First-principles data

monoclinic strontium lanthanum iridium oxide (SrLa₂IrO₆) (P2₁/c, monoclinic) by DFT (r2SCAN) => E_form -2.70 eV/atom
rhombohedral sodium indium plutonium iodide (NaIn₂PuI₆) (R3, rhombohedral) by r2SCAN+rVV10 shifted to the HSE06 gap => static index of refraction (electronic only) 2.08, electronic dielectric constant 4.34, n at 589 nm 2.19, static electronic birefringence 0.052, optical birefringence at 589 nm 0.078, direct absorption onset at α = 1 μm⁻¹ 2.38 eV
rhombohedral thallium actinium protactinium sulfide (TlAc₂PaS₆) (R3, rhombohedral) by r2SCAN+rVV10 shifted to the HSE06 gap => theoretical E_onset − Eg 0.30 eV, direct absorption onset at α = 10 μm⁻¹ 3.08 eV, direct contribution to the absorption coefficient at 589 nm 0.00 per μm, limiting efficiency of a 0.5-micrometre-thick solar cell based on the direct absorption spectrum 7.8 %
monoclinic lanthanum magnesium palladium oxide (La₂MgPdO₆) (P2₁/c, monoclinic), T/K = 300 by DFT (r2SCAN) => size of cubic forces relative to harmonic forces in per cent for classical thermal motion 15, four-phonon percentage of the total scattering rate of heat-carrying phonons 5, percentage of lattice thermal conductivity from wave-like tunnelling 8
tetragonal Y-Rh-Ir compound Y₃Rh₂Ir (P4/mmm, tetragonal) by DFT (r2SCAN) => L* (CIELAB colour) 75, a* (CIELAB colour) 6, CIELAB yellow-blue coordinate b* 20, C* 21
orthorhombic Ag₂BFO₂ (Cmcm, orthorhombic), free holes by r2SCAN+SOC => thermopower at 300 K for a doping level of 1e+18 cm⁻³ 682 μV K⁻¹, thermopower at 300 K for a doping level of 1e+19 cm⁻³ 483 μV K⁻¹, thermopower at 300 K for a doping level of 1e+20 cm⁻³ 285 μV K⁻¹, thermopower at 300 K for a doping level of 1e+21 cm⁻³ 95 μV K⁻¹
trigonal gallium tantalum oxide (Ga₂TaO₃) (P-31m, trigonal) by r2SCAN+rVV10 => atomic volume 14.7 A^3/atom
Y4MgV3O12 (P-1) by r2SCAN+U => hole effective mass along a direction 13° from [110] 8.0 m_e, hole effective mass along a direction 16° from [1−10] 14 m_e
triclinic Cu₂HK₃O₁₄P₄ (P-1, triclinic) by hybrid DFT (HSE06) => theoretical Eg (direct) 4.45 eV
orthorhombic PSi (Cmc2₁, orthorhombic) by r2SCAN+rVV10 and r2SCAN => wavenumber of the most intense infrared band 470 cm-1, integrated IR intensity (strongest peak) 185 km/mol, total integrated IR intensity 384 km/mol, highest polar LO phonon frequency 553 cm-1
tetragonal Mg-V-Pd compound MgVPd₂ (P4/mmm, tetragonal) by DFT (r2SCAN) => average Mg Bader charge 1.56 e, average V Bader charge 1.04 e, average Pd Bader charge -1.30 e
tetragonal Ti-Pd compound TiPd₄ (I4/m, tetragonal) by DFT (r2SCAN) => shortest Ti–Pd distance 2.74 Å
tetragonal Y-Ag compound YAg₄ (I4/m, tetragonal) by DFT (r2SCAN) => average volume of yttrium atoms by Bader partitioning 14.9 Å³, average volume of silver atoms by Bader partitioning 20.4 Å³
tetragonal calcium magnesium zinc silicide (Ca₂MgZn₄Si₃) (P-4m2, tetragonal) by DFT (r2SCAN) => bulk modulus 70 GPa
monoclinic calcium palladium boride (CaPd₃B) (P2₁/m, monoclinic) by DFT (r2SCAN) => interband part of Im ε(ω) at a photon energy of 3 eV 11, interband part of Im ε(ω) at a photon energy of 5 eV 5.1
ZnGeAs₂(101)/ZnSnP₂(101) heterojunction, coincidence cell 3 by r2SCAN+rVV10 with HSE06 band edges (remark: not checked against measurements) => valence band offset ΔEv (positive if lower in the substrate) 0.48 eV, conduction band offset ΔEc (positive if lower in the substrate) -0.21 eV
monoclinic CaO₁₁P₄ (P2₁/c, monoclinic), (010)-oriented surface, top layer O, then O, O, O, P and P, from the bulk band edges by hybrid DFT (HSE06) => surface electron affinity (EA) 2.57 eV
triclinic CrF₆Si (P-1, triclinic), T/K = 300 by r2SCAN+U => κ-weighted median phonon group velocity for transport along the least conductive direction 2.3 km s⁻¹, median τph (heat carriers, lowest-κ direction) 3.8 ps
rhombohedral bismuth nickel aluminum oxide (Bi₂NiAlO₆) (R3, rhombohedral), T/K = 600 by r2SCAN+U => lattice thermal conductivity κL in the a direction 2.3 W m⁻¹ K⁻¹, κ_lat (b axis) 2.3 W m⁻¹ K⁻¹, c-axis lattice thermal conductivity 2.0 W m⁻¹ K⁻¹
monoclinic zirconium platinum tin germanide (Zr₂Pt₂SnGe) (Pm, monoclinic) by r2SCAN shifted to the HSE06 gap => static index of refraction (electronic only) 3.91, electronic dielectric constant 15.3, n at 589 nm 5.06, static electronic birefringence 0.002, optical birefringence at 589 nm 0.014, direct absorption onset at α = 1 μm⁻¹ 2.12 eV
monoclinic C₁₀H₄N₂S₂ (P2₁/c, monoclinic), biaxial ε∥ = +3%, (010) plane by r2SCAN+rVV10 => theoretical band gap 2.03 eV
Sr₂Nb₅O₉(001) on Hg₂GeSe₄(001) by r2SCAN+rVV10 => shortest interatomic distance across the interface 3.03 Å, dipole-induced potential shift at the interface -2.47 eV
orthorhombic Mg₂STe₃Zn₂ (Pmm2, orthorhombic), +3% strain along [100], no Poisson relaxation by OFR2 => theoretical band gap 1.41 eV
tetragonal Y-Mn-Pt-Al compound Y₂MnPt₃Al₄ (P-4m2, tetragonal), V(Pt)⁰ (5-fold site), 30-atom supercell by HSE12s => mean density of states in a window of roughly ±0.4 eV centred on EF 0.484 states/eV per atom, near-EF spin polarization -2.88 %, total spin moment per cell 11.65 Bohr magnetons, largest local magnetic moment (spin contribution) 4.354 Bohr magnetons
double perovskite CoLa₂O₆Pt, T/K = 300 by r2SCAN+U => wavenumber below which vibrational modes carry 50% of the heat current 53 cm-1, wavenumber below which vibrational modes carry 90% of the heat current 150 cm-1
orthorhombic perovskite NdO₃Ti, T/K = 600 by r2SCAN+U => lattice thermal conductivity 3.1 W m⁻¹ K⁻¹, lattice contribution to thermal conductivity in the isotopically pure limit 3.2 W m⁻¹ K⁻¹, lattice thermal conductivity at a grain size of 100 nm 2.6 W m⁻¹ K⁻¹, thermal diffusivity due to phonons 0.99 mm²/s, isochoric heat capacity Cv 3.16 MJ/(m³ K), anharmonic phonon linewidth as a percentage of phonon frequency (weighted by heat capacity) 4.6
Pm-3m NiAl(110) on Fm-3m K2PtCl6(110) by r2SCAN+rVV10 (remark: this method failed a lab check: work of separation) => ideal work of separation (W_sep) 0.384 J/m2
akimotoite (MgO₃Si), Te(Si), 1 of 8 replaced by DFT (r2SCAN) => a 4.845 Å, c 13.56 Å, average distance from the dopant site to its 6 nearest neighbors 2.105 Å, lattice volume change on a per-atom basis 4.910 %
Fe₇Ta₆ μ phase, (01-12)-oriented surface, top layer half a plane of Fe, then Ta, Fe and Ta₂Fe₂ by DFT (r2SCAN) => magnetization integrated within the sphere around each topmost Fe atom 2.97 Bohr magnetons
marcasite-type RuTe₂ (Pnnm, orthorhombic), (101)-oriented surface, top layer Te, then Ru, from the bulk band edges by hybrid DFT (HSE06) => VBM depth below vacuum 4.87 eV
amorphous Hf₃₃.₃₃O₆₆.₆₇ (at.%), H(O) by hybrid DFT (HSE06) (remark: this method missed its lab check; a learned potential made the glass; only 3 of 6 sites gave a value) => SD of vertical charge transition level from E_VBM across defect sites (q: 0 → -1) 0.20 eV, SD of vertical charge transition level from E_VBM across defect sites (q: -1 → 0) 0.45 eV
cubic Hf-Pd-Pt-In compound HfPdPtIn (F-43m, cubic) by DFT (r2SCAN) => interband part of Im ε(ω) at a photon energy of 0.5 eV 49, interband part of Im ε(ω) at a photon energy of 0.75 eV 37, interband part of Im ε(ω) at a photon energy of 1 eV 47, interband part of Im ε(ω) at a photon energy of 1.25 eV 26, interband part of Im ε(ω) at a photon energy of 1.5 eV 16, interband part of Im ε(ω) at a photon energy of 2 eV 6.8